1. Sc$_{2}$WC$_{2}$ (#15): PBEsol+DMFT at 600 K with a fixed double counting relative DMFT spectral weight of the magnetic ions at the poorer gap edge (taken as 0 for no gap or a gap set by a wide band) 0.00 %, electronic heat capacity coefficient by DMFT 4.975 mJ/(mol K²)